Simulation summary

r2SCAN meta-GGA run on CaIr2GeSi in I4mm finished: energy above hull (E_hull) = 0.0 meV/atom, crystal binding energy relative to isolated atoms = 5.86 eV per atom, density of states at the Fermi energy = 0.25 per eV per atom, γ_bare = 2.95 mJ/(mol K²), crystallographic density D_x = 10.1 g/cm³, DFT+SOC formation energy = -0.865 eV per atom
r2SCAN meta-GGA run on AlInCu₂Pt₂Zr₂ in P4̄m2, No. 115 finished: energy above hull (E_hull) = 39 meV/atom, crystal binding energy relative to isolated atoms = 5.30 eV per atom, density of states at the Fermi energy = 0.36 per eV per atom, γ_bare = 6.80 mJ/(mol K²), crystallographic density D_x = 10.54 g/cm³, DFT+SOC formation energy = -0.731 eV per atom
r2SCAN+rVV10 run on SnMnS₃ in Pnma, No. 62 finished: isochoric molar heat capacity at 50 K = 30.5 J/(mol K), isochoric molar heat capacity at 100 K = 67.0 J/(mol K), isochoric molar heat capacity at 200 K = 103.0 J/(mol K), isochoric molar heat capacity at 298 K = 114.0 J/(mol K), isochoric molar heat capacity at 600 K = 122.0 J/(mol K), isochoric molar heat capacity at 1000 K = 123.5 J/(mol K)
r2SCAN+rVV10 run on AuSbTe in C2/c, No. 15 finished: isochoric molar heat capacity at 50 K = 39.3 J/(mol K), isochoric molar heat capacity at 100 K = 61.2 J/(mol K), isochoric molar heat capacity at 200 K = 70.8 J/(mol K), isochoric molar heat capacity at 298 K = 72.9 J/(mol K), isochoric molar heat capacity at 600 K = 74.4 J/(mol K), isochoric molar heat capacity at 1000 K = 74.7 J/(mol K)
PBEsol+DMFT run on Al₄Pt₂MoW in Pmmm, No. 47 finished: Sommerfeld coefficient γ = 14.032 mJ/(mol K²)
r2SCAN meta-GGA run on vanadium digermanide (VGe2) in P6₂22, No. 180 finished: heat capacity C_p at 300 K = 71.7 J/(mol K), specific heat c at T = 300 K = 0.366 J g⁻¹ K⁻¹, electronic contribution to the heat capacity = 1.2 J/(mol K)
r2SCAN meta-GGA run on SrIrCuGe2 in I-4m2 finished: energy above hull (E_hull) = 86 meV/atom, crystal binding energy relative to isolated atoms = 4.59 eV per atom, density of states at the Fermi energy = 0.46 per eV per atom, γ_bare = 5.40 mJ/(mol K²), crystallographic density D_x = 8.56 g/cm³, DFT+SOC formation energy = -0.470 eV per atom
PBEsol+DMFT run on NbHf₂Se₃Te₃ in P3m1, No. 156, -2% biaxial strain in the (0001) plane finished: Sommerfeld coefficient γ = 11.808 mJ/(mol K²)
r2SCAN meta-GGA run on Ba5Ga2Si2 in Ima2 finished: energy above hull (E_hull) = 111 meV/atom, crystal binding energy relative to isolated atoms = 3.18 eV per atom, density of states at the Fermi energy = 0.47 per eV per atom, γ_bare = 10.08 mJ/(mol K²), crystallographic density D_x = 4.45 g/cm³
PBEsol+DMFT run on HfNi4Cd in F-43m finished: Sommerfeld coefficient γ = 13.380 mJ/(mol K²)
r2SCAN meta-GGA run on MnAsS in P2₁/c, No. 14 finished: energy above hull (E_hull) = 231 meV/atom, crystal binding energy relative to isolated atoms = 3.53 eV per atom, density of states at the Fermi energy = 0.32 per eV per atom, γ_bare = 2.25 mJ/(mol K²), crystallographic density D_x = 4.72 g/cm³
r2SCAN meta-GGA run on YAuAl in Pnma finished: energy above hull (E_hull) = 0.0 meV/atom, crystal binding energy relative to isolated atoms = 4.60 eV per atom, density of states at the Fermi energy = 0.51 per eV per atom, γ_bare = 3.57 mJ/(mol K²), crystallographic density D_x = 8.35 g/cm³, DFT+SOC formation energy = -0.922 eV per atom
r2SCAN meta-GGA run on In₃Ag₁₂Mg in P4/mmm, No. 123 finished: energy above hull (E_hull) = 9 meV/atom, crystal binding energy relative to isolated atoms = 2.77 eV per atom, density of states at the Fermi energy = 0.28 per eV per atom, γ_bare = 10.7 mJ/(mol K²), crystallographic density D_x = 9.52 g/cm³
r2SCAN meta-GGA run on RuNi₂U in P4/mmm, No. 123 finished: energy above hull (E_hull) = 0.0 meV/atom, crystal binding energy relative to isolated atoms = 5.59 eV per atom, density of states at the Fermi energy = 0.42 per eV per atom, γ_bare = 3.96 mJ/(mol K²), crystallographic density D_x = 13.39 g/cm³, DFT+SOC formation energy = -0.392 eV per atom
PBEsol+DMFT run on Ti₂SiGe in Amm2, No. 38 finished: Sommerfeld coefficient γ = 3.652 mJ/(mol K²)
r2SCAN, quasi-harmonic to first order, at constant pressure, with the electrons' part, if any run on Th3P4-type La₃Te₄ finished: C_p(300 K) from r2SCAN = 181.3 J/(mol K)